* CoTcO4Br [P-1]: r²SCAN+U+rVV10 shifted to the HSE06 gap theoretical blueshift of the absorption onset from the bandgap 0.03 eV, direct absorption onset at α = 10 μm⁻¹ 2.39 eV, direct-transition absorption coefficient α(589 nm) 0.00 per μm, ideal solar cell efficiency for a 0.5 μm thick absorber with direct absorption only 18.2 %